DFT results

Sr4Bi6O19 in I23 was studied in hybrid DFT (HSE06), where its total spin moment equals 0.00 μB per formula unit. DyMn2Si2 in I4/mmm was studied in AM05+U (remark: other calculations of this phase find no net moment), where its total spin moment equals 8.01 μB/formula unit. Mg2CoO3 in Immm was studied in DFT (PBEsol) (remark: not the ground state), where its M_tot per f.u. equals 0.00 μB. Within DFT (r2SCAN), Fe5Co2Ni5 in C2/m (remark: another spin order may be lower) is found to have a total spin moment of 21.03 μB per formula unit. KBiS2 in R-3m was studied in r²SCAN+rVV10, where its total magnetic moment equals 0.00 μB/formula unit. Ba2RuNbO6 in Fm-3m was studied in DFT (PBEsol), where its net moment equals 0.91 μB/formula unit. Within DFT (r2SCAN), Rb3MnNi2F9 in P6_3/mmc is found to have a magnetic moment of 0.00 μB/formula unit. Ti4RuSi3 in I4/mcm was studied in DFT (r2SCAN), where its magnetic moment equals 0.00 μB per formula unit. Within DFT (LDA), Na2MnSnTe4 in P-4 is found to have a total magnetic moment of 0.00 μB per formula unit. V2CoB5 in Cmcm was studied in DFT (r2SCAN), where its net magnetic moment equals 0.00 μB per formula unit. NiB in P42/nmc was studied in DFT (r2SCAN), where its total spin moment equals 0.00 μB per formula unit. Within vdW-DF2, L12 FeNi3 in Pm-3m is found to have a total magnetization of 4.79 μB per formula unit. Ta3Ru2Pt in Pmma was studied in DFT (r2SCAN), where its total spin moment equals 0.00 μB/formula unit. VSbO5 in P2_12_12_1 was studied in r²SCAN+rVV10, where its total spin moment per formula unit equals 0.00 μB. Within DFT (r2SCAN), TeO2 in Pc is found to have a net magnetic moment of 0.00 μB/formula unit. Within DFT (r2SCAN), Sc5NbRu6 in P-3m1 is found to have a net moment of 0.00 μB/formula unit. MnTa2O6 in C2/m was studied in r²SCAN+rVV10 (remark: other calculations of this phase find no net moment), where its net magnetic moment equals 5.00 μB/formula unit. Na4CoO4 in P2_1/c was studied in DFT (r2SCAN), where its M_tot per f.u. equals 0.00 μB. Within r²SCAN+rVV10, Sc2BrCl2 in C2/m is found to have a total magnetic moment per formula unit of 0.00 μB. tetragonal CsO2 in I4/mmm was studied in DFT (PBE), where its M_tot per f.u. equals 1.00 μB. Within hybrid DFT (HSE06), RbH2PO3 in P1 is found to have a net magnetic moment of 0.00 μB/formula unit. Within DFT (r2SCAN), RbSnSb in P63mc is found to have a magnetic moment of 0.00 μB/formula unit. Within WC, TaWNb2Co6Al6 in I4mm (remark: another spin order may be lower) is found to have a magnetic moment per formula unit of 2.02 μB. AlSiS in Cmcm was studied in DFT (r2SCAN), where its total spin moment per formula unit equals 0.00 μB.